Simulation summary

scheelite-type SrMoO4 [I41/a] / r2SCAN meta-GGA / magnetic moment per formula unit 0.00 μB
monoclinic barium calcium neptunium oxide Ba3CaNp2O9 [C2/m] / r2SCAN meta-GGA / net moment 0.00 μB per formula unit
rhombohedral Ge3As2Te6 [R-3m] / r²SCAN+D4 / net magnetic moment 0.00 μB/formula unit
tetragonal Mn2FePtPd2 intermetallic [P4mm] / r2SCAN meta-GGA (remark: not the ground state) / magnetic moment 12.68 μB/formula unit
Pb7Ti16SnO48 [C2/m] / B3LYP / net moment 0.00 μB per formula unit
hexagonal Sc2MnNi3 intermetallic [P63/mmc] / r2SCAN meta-GGA / magnetic moment per formula unit 3.5 μB
cubic TaRhCoZn intermetallic [F-43m] / r2SCAN meta-GGA (remark: other calculations of this phase find no net moment) / magnetic moment 1.01 μB per formula unit
CaIrGe3 [I4mm] / r2SCAN meta-GGA / magnetic moment 0.00 μB/formula unit
InGa2Sb3 [Cc] / r²SCAN+rVV10 / net moment 0.00 μB per formula unit
orthorhombic aluminum selenide Al2Se3 [Pnma] / r²SCAN+rVV10 / net magnetic moment per formula unit 0.00 μB
tetragonal Mn2TlAsTe [I4mm] / r2SCAN meta-GGA / total spin moment 0.00 μB per formula unit
monoclinic NaAg2SbS3 [Cc] / r²SCAN+rVV10 / magnetic moment 0.00 μB per formula unit
tetragonal Li2Hg3Cd6GeTe4Se8 [P-4] / r²SCAN+rVV10 / net magnetic moment 0.00 μB per formula unit
tetragonal palladium chromium oxide PdCr2O6 [P42/mnm] / GGA-PBE / magnetic moment 0.00 μB/formula unit
wurtzite CuH / r2SCAN meta-GGA / net moment per formula unit 0.00 μB
hexagonal PdFe intermetallic [P-6m2] / BLYP (remark: another spin order may be lower) / magnetic moment 3.19 μB per formula unit
triclinic barium lead oxide Ba2PbO3 [P-1] / r2SCAN meta-GGA / net moment 0.00 μB/formula unit
cubic manganese silicide Mn3Si [Pm-3n] / rev-vdW-DF2 (remark: other calculations of this phase find no net moment) / magnetic moment 1.59 μB per formula unit
tetragonal Mn2CuIn3 intermetallic [P4/mmm] / DFT-LDA (remark: another spin order may be lower) / total magnetic moment per formula unit 6.34 μB
cubic CoSbTe [P213] / r2SCAN meta-GGA / net magnetic moment per formula unit 0.00 μB
monoclinic Pd2Co3 intermetallic [C2/m] / GGA-PBEsol (remark: doubtful; another spin order may be lower) / magnetic moment 5.90 μB per formula unit
Zr5Si3C [P63/mcm] / GGA-PBE / magnetic moment 0.00 μB per formula unit
orthorhombic Cu3OCl [Cmme] / r²SCAN+D4 / total magnetic moment per formula unit 0.00 μB
monoclinic Gd2GeO5 [P21/c] / r2SCAN meta-GGA / total spin moment 0.00 μB per formula unit